Simulation summary

## AlB2N3 [P63mc]
LDA results
volume of the unit cell: 86.72 Å³
number of atoms in the cell: 12
volume per atom: 7.227 Å³

## In3VTi4 [I4/mmm]
r2SCAN+SOC results
volume of the unit cell: 285.9 Å³
number of formula units Z: 2
volume per atom: 17.87 Å³

## hcp Pt [P63/mmc]
MS2 results
conventional cell volume (2 atoms): 29.97 Å³
volume per atom: 14.99 Å³

## ordered SnCd2Se1.5Te1.5 [Cm]
GGA-PBEsol results
conventional cell volume: 752.8 Å³
number of atoms in the cell: 24

## CdMgAsI [R3m]
AM05 results
unit cell volume (hexagonal axes, 12 atoms): 408.6 Å³
volume per atom: 34.05 Å³

## CoSr2O3H [Immm]
GGA-PBEsol results
cell volume: 165.5 Å³
number of formula units Z: 2

## Ir3Ti2Y [P4/mmm]
r²SCAN results
volume of the conventional unit cell (6 atoms): 98.94 Å³
volume per atom: 16.49 Å³

## Nb3Mo2Co [P4/mmm]
PET-OMat-S (machine-learned potential) results
unit cell volume: 97.27 Å³
number of atoms in the cell: 6

## C16H12O2S9 [P-1]
rVV10 results
volume of the unit cell: 978.5 Å³
number of formula units Z: 2
volume per atom: 12.55 Å³

## MoWB2 [Amm2]
r²SCAN results
unit-cell volume: 82.56 Å³
number of formula units Z: 2
volume per atom: 10.32 Å³

## In2Zn2NiPdTi2 [P-4m2]
r2SCAN+rVV10 results
unit-cell volume (8 atoms): 124.2 Å³
volume per atom: 15.52 Å³

## ZnGa2O4 [Pbam]
r²SCAN results
cell volume V (14 atoms): 151.5 Å³

## Al2LaCaSi2 [C2/m]
HSE results
unit cell volume: 271.3 Å³
number of atoms in the cell: 12
volume per atom: 22.60 Å³

## AlGa2N2Sb [P3m1]
GGA-PBE results
unit cell volume: 101.3 Å³
number of atoms in the cell: 6

## Li2CuAs2 [C2/m]
r²SCAN results
unit cell volume (20 atoms): 331.6 Å³

## Ba6InAu [I4/mmm]
r²SCAN results
unit cell volume: 807.3 Å³
number of formula units Z: 2
volume per atom: 50.46 Å³

## Bi2V3Sc3 [Amm2]
GGA-PBE results
remark: doubtful
unit cell volume (Z = 2): 320.1 Å³

## Ti3ZrSi4 [Pm]
GGA-PBEsol results
unit-cell volume: 122.1 Å³
number of formula units Z: 1

## NbTe [P63/mmc]
rMS-RPBEl results
unit-cell volume: 84.40 Å³
number of atoms in the cell: 4

## Sn3Si5 [Cm]
SCAN results
cell volume: 399.8 Å³
number of formula units Z: 2

## AlZr4Mg3 [P4/mmm]
rVV10 results
unit cell volume (8 atoms): 169.5 Å³

## Cs3InO6 [R32]
r²SCAN results
unit cell volume (hexagonal axes): 682.5 Å³
number of atoms in the cell: 30

## ordered Sn0.75Ge0.75Si1.5N4 [P1]
PET-OMat-S+D3(BJ) (machine-learned potential) results
unit-cell volume: 345.8 Å³
number of atoms in the cell: 28

## PtCo2Fe3 [P-3m1]
PET-OMat-S (machine-learned potential) results
volume of the conventional unit cell: 74.86 Å³
number of formula units Z: 1

## MgBaO2 [Cmcm]
r²SCAN results
unit-cell volume (16 atoms): 251.7 Å³

## Pd7MgAs2 [I4/mmm]
r²SCAN results
unit-cell volume (Z = 2): 321.6 Å³

## Pb3BrF5 [P21/m]
GGA-PBE results
unit cell volume (Z = 2): 361.1 Å³

## Si2GeC [P-4m2]
GFN1-xTB (tight binding) results
cell volume (Z = 1): 65.24 Å³

## C20H12Ag2O4 [C2/c]
r2SCAN+rVV10 results
unit cell volume: 1558 Å³
number of formula units Z: 4

## VO5As [P4/n]
r2SCAN+rVV10 results
cell volume V: 163.9 Å³
number of formula units Z: 2

## MoCr5V [P21/m]
GGA-PBEsol results
conventional cell volume: 168.0 Å³
number of atoms in the cell: 14
volume per atom: 12.00 Å³

## TlCaO6Br [P312]
GAM results
unit-cell volume: 126.6 Å³
number of atoms in the cell: 9
volume per atom: 14.07 Å³